LDA predicts that Ni3Cu2Ga (space group Cmmm) (uniaxial strain ∥ [001]: +3%, transverse dimensions constant) has a computed band gap of 0.00 eV.
r²SCAN predicts that a neutral Ga vacancy in Zr2AuGa (space group Amm2) has a change of the net moment by a vacancy of 0.00 μB.
MACE-MPA-0 (machine-learned potential) gives ZnTeO4 (space group P2/c) (+1.2% biaxial strain in the (010) plane) a lowest optical phonon at the zone centre (negative if imaginary) of 88.30 cm⁻¹.
r²SCAN gives CuInSeS(010) surface (space group Cc) (outermost layer Se, subsurface In, from the bulk band edges) a surface electron affinity of 4.80 eV.
HSE06+SOC predicts that GaAsP (P fraction 0.6875)/GaAsP (P fraction 0.9375), coherently strained to (001)-oriented GaAs0.1875P0.8125 has an electron barrier from the first layer into the second of -0.078 eV, a hole barrier from the first layer into the second of 0.168 eV, a computed first layer's gap of 2.024 eV and a computed second layer's gap of 2.114 eV.
r2SCAN+rVV10 gives monolayer h-BN on As(01-12) a unrelaxed work of separation of 0.294 J/m², a spacing of 3.451 Å, a work function of the contact of 4.474 eV and a change of vacuum level on adding the sheet of -0.221 eV.
r2SCAN+rVV10 with HSE06 band edges gives a vertical MoSeTe/PtTeS heterostructure of monolayers (remark: unreliable, as it has next to no gap; this method failed a lab check: barrier for holes) a hole barrier from the lower sheet into the upper of -1.12 eV.
PET-OMAD-S (machine-learned potential) predicts that Cd6STe5 (space group C222) has a shear modulus (Hill average) of 13.43 GPa, a Young's modulus (Hill average) of 36.44 GPa, a Poisson's ratio (Hill average) of 0.357, a longitudinal speed of sound in a polycrystal of 3.246 km/s, a transverse speed of sound in a polycrystal of 1.531 km/s and an elastic Debye temperature of 160.8 K.
GGA-PBEsol gives Na2SiTeO6 (space group R3) a volume of 11.5 Å³/atom.
r²SCAN gives Co9Ge4H2(010) surface (space group Fmm2) a surface energy of 1.03 J/m2.
r²SCAN gives BaAl2O(BO3)2 (space group R32) a mean Bader charge (Ba) of 1.68 e, a mean Bader charge (Al) of 2.59 e, a mean Bader charge (B) of 2.43 e and a mean Bader charge (O) of -1.67 e.
r2SCAN+rVV10 with HSE06 band edges gives fcc Pt(100) on a rhombohedral LiCoO2(10-14) substrate, coincidence cell 2 (remark: this method failed a lab check: a barrier's change between two metals on one substrate) an electron barrier of 1.95 eV and a hole barrier of 2.30 eV.
r²SCAN gives tetragonal TiBe12 a highest mode slope of 8.1 cm-1/GPa, a highest mode Gruneisen parameter of 1.21, a least Gruneisen parameter of modes from 50 cm-1 of 0.87 and a bulk modulus of 128 GPa. In experiments on it, the bulk modulus is 117 GPa (D2b).
r²SCAN predicts that a dilute Bi solute in B2 RuAl (space group Pm-3m) (remark: it replaces Al) has a heat of solution at saturation of 1.61 eV, a change of volume of 10.2 Å³ per solute atom and a strongest binding with a neighbouring vacancy of 0.54 eV.
GAM predicts that Rb4SSe (space group P4/mmm) (-1% biaxial strain in the (001) plane) has a mean in-plane stress, positive in tension of -0.302 GPa.
r2SCAN+rVV10 predicts that Ruddlesden-Popper Sr2HfO4 (space group I4/mmm) has a computed least direct gap of 4.35 eV.
r²SCAN predicts that YAlN2 (space group I-42d) has a formation energy of -1.54 eV/atom.
r2SCAN+U predicts that Y2TiVO6 (space group P2_1/c) has a shear modulus of 91.0 GPa, a Young's modulus of 235 GPa, a Poisson ratio of 0.29, a density of 5.39 g/cm³, a hydrostatic bulk modulus of 185 GPa and a universal anisotropy index of 0.17.
r²SCAN predicts that LiAgCdSnSe2S2 (space group C2) has a formation energy of -0.71 eV/atom.
PET-MAD-S 1.6 (machine-learned potential) predicts that a neutral Ge vacancy (6-fold site) in LaRuGe3 (space group I4mm) (25-atom cell, from the pure elements) has a formation energy of 2.10 eV.
r²SCAN gives Ba12Au6Zn (space group Im-3) a volume of 42.0 Å³/atom.
r2SCAN+rVV10 gives Nb substituting for Si in Cu2HgSiS4 (space group Pmn2_1) (sublattice concentration 1/4) a net spin moment of the cell of 1 μB and a largest spin moment on one atom of 0.514 μB.
GGA-PBEsol predicts that BaCaAg2P2 (space group P-3m1) has a formation energy of -0.78 eV/atom.
r²SCAN gives CuAl3As2Se2 (space group P-4m2) a mean phonon frequency (Cu) of 116 cm-1, a mean phonon frequency (Al) of 304 cm-1, a mean phonon frequency (As) of 179 cm-1 and a mean phonon frequency (Se) of 158 cm-1.
r2SCAN+SOC predicts that NiPd14Cu (space group Amm2) has an orbital moments (spins along c, Cu) of 0.003 μB and an orbital moments (spins along b, Cu) of 0.004 μB.
r2SCAN+rVV10 predicts that Na2Tl3InI6 (space group C2/m) has a quadrupole coupling size (In) of 33.3 MHz and a highest NQR line (In) of 5.50 MHz.
HSE06+SOC gives In4SeS5 (space group Pmmn) a undoped conductivity over relaxation time (a, 900 K) of 0.0027 ×10¹⁸ per Ω m s, a undoped conductivity over relaxation time (b, 900 K) of 0.0033 ×10¹⁸ per Ω m s and a undoped conductivity over relaxation time (c, 900 K) of 0.0028 ×10¹⁸ per Ω m s.
PET-OMat-S (machine-learned potential) gives Sc4Zr2Al2ON (space group I4/mmm) a lowest optical phonon at the zone centre (negative if imaginary) of 92.68 cm⁻¹.
HSE predicts that HfSn3Zr4P2 (space group Fmmm) has a lowest optical phonon at the zone centre (negative if imaginary) of -162.9 cm⁻¹.
r2SCAN+rVV10 with HSE06 band edges gives the tetragonal LaOF(100)/triclinic HfZrO4(101) [baddeleyite (-101)] heterojunction a valence offset (film less substrate) of -0.183 eV and a conduction offset (film less substrate) of 0.842 eV.
r2SCAN+rVV10 gives Rb2PaCl4F2 (space group C2/m) a magnetisation of 0.049 T.
r2SCAN+SOC gives In2Se2S (space group C2/m) a undoped Seebeck coefficient (900 K) of -519 μV/K.